According to r2SCAN+rVV10, C10H14Cd2Cl4CuN4O8 in P-1 has a B0 of 22 GPa.
According to r2SCAN meta-GGA, K3LaP2O8 in P21/m has a non-SOC r2SCAN band gap of 5.29 eV.
According to r2SCAN meta-GGA, PdDyGe in Pmmn has a V/N of 19.3 Å³/atom.
At the r2SCAN+rVV10 level, Cd2MgRb3Br9 in P-3m1 shows a V/N of 31.6 Å³/atom.
According to r2SCAN with spin–orbit coupling, electrons in BiTeSe3 in P21/m (remark: The undoped crystal's own electrons and holes change the coefficient by 10 μV/K or more up to 10²¹ per cm³ at 300 K, up to 10²¹ at 600 K and up to 10²¹ at 900 K, and the second set's often at heavier doping and lower temperature too. Those values hang on the overlap, and on giving electrons and holes the same relaxation time. r2SCAN can close a real gap. HSE06 gives these bands no gap) has a thermopower at 900 K for a doping level of 1e+18 cm⁻³ of -5 μV/K, a thermopower at 900 K for a doping level of 1e+19 cm⁻³ of -5 μV/K, a thermopower at 900 K for a doping level of 1e+20 cm⁻³ of -5 μV/K and a thermopower at 900 K for a doping level of 1e+21 cm⁻³ of -4 μV/K.
At the r2SCAN+rVV10 level, C7H8IN in P212121 shows an average Bader charge of C of 0.00 e, an average Bader charge of H of 0.14 e, an average Bader charge of N of -1.23 e and an average Bader charge of I of 0.08 e.
According to r2SCAN+rVV10, Si2CO6 in I4/m has a net spin moment of 0.00 μ_B/atom.
According to rVV10, MnPd4Pt in C2/m (+3% biaxial strain in the (001) plane) has a near-Fermi-level density of states (DOS, window half-width ≈ 0.4 eV) of 1.106 states/eV per atom and a max. atomic spin moment ms of 3.805 μ_B.
According to r2SCAN meta-GGA, Zn7Cr in Fm-3m has a lightness (L*) of 87, a CIELAB a* of 2, a CIELAB b* of 0.00 and a chroma (C*ab) of 2.
According to r2SCAN meta-GGA, VRuCoNi in Pmmm (on the lattice of VRuCoPt) (remark: doubtful) has a Poisson's ratio (Voigt–Reuss–Hill average) of 0.240, a longitudinal sound velocity vl (polycrystalline) of 5.562 km s⁻¹, an aggregate shear-wave velocity VS of 3.255 km s⁻¹ and a Debye temperature (elastic) of 458.8 K.
At the r2SCAN+U level, V4OF11 in C2 shows a saturation magnetization of 0.058 T.
According to r2SCAN+U, CrGaInF6 in C2 (remark: without LO-TO splitting) has a highest Γ-point phonon frequency of 519 cm^-1.
At the r2SCAN meta-GGA level, crystalline NbPt on amorphous Al2O3 with 2 O/nm² between them (remark: a learned potential made the glass) shows a metal work function after separation from the dielectric of 4.817 eV and an unrelaxed work of adhesion of 2.675 J/m^2.
According to r2SCAN meta-GGA, Hf8RhPd3 in P4/mmm has a plasma frequency of 4.10 eV, an rms electron group velocity at EF of 4.33 ×10⁵ m/s, a bulk resistivity × electron mean free path of 13.5 ×10⁻¹⁶ Ω m², a smallest principal plasma frequency of 2.95 eV, a max. plasma freq. of 4.56 eV and a figure of merit ρλ along the optimal transport axis of 11.2 ×10⁻¹⁶ Ω m².
According to HSEsol, TlTiO(PO4) in Pna21 has a formation energy of -2.53 eV/atom.
At the r2SCAN+rVV10 level, PuSc2Cl6 in C2/m shows an E above hull of 58 meV per atom, a cohesive energy Ec of 4.48 eV/atom, a mass density of 4.16 g/cm^3 and a ΔHf (incl. SOC) of -2.240 eV/atom.
At the DFT (PBEsol) level, Lu8O8H5F3 in R3m shows a harmonic average of the effective mass of holes over crystal directions of 2.184 m_e, a G_VRH of 62.02 GPa, a Hill Young's modulus EH of 161.5 GPa, a highest Γ-point phonon frequency of the simulation cell of 1092 cm^-1, a formation energy referenced to the R-3m phases of LuOF and LuOH of 12.31 meV per atom and a Poisson's ratio (Voigt–Reuss–Hill average) of 0.302.
According to r2SCAN with HSE06 band edges, a gallium atom occupying a germanium lattice site in Ge3Si13 in P1 (1a site at (0.5, 0.82, 0.06)) has a (0/-1) defect level above the top of the valence band of 0.03 eV and a (0/-1) defect level below the bottom of the conduction band of 1.07 eV.
According to r2SCAN+U, V2WO6 in P42/mnm has an electron mass m* in the basal (ab) plane of 1.9 m_e and an electron effective mass along c of 4.2 m_e.
According to r2SCAN+rVV10, PtAuSe4 in C2/m has a N(EF) of 0.32 per eV per atom.
At the r2SCAN meta-GGA level, Sn2Ba8Ge in C2/m shows a Bader volume averaged over Ba sites of 39.5 Å3, a Bader volume averaged over Sn sites of 63.6 Å3 and a Bader volume averaged over Ge sites of 57.8 Å3.
At the r2SCAN+rVV10 with HSE06 band edges level, Au vacancy in Na2AuSb in Cmcm shows a number of unpaired electrons in the 0 charge state of 1 and a number of unpaired electrons in the -1 charge state of 0.00.
According to HSE06 hybrid DFT, B2SO6 in P21/c has a calculated band gap of 8.77 eV.
According to r2SCAN meta-GGA, TiAuIn in F-43m has a stiffness coefficient c11 of 164 GPa, a stiffness coefficient c12 of 95.5 GPa and a stiffness coefficient c44 of 58.0 GPa.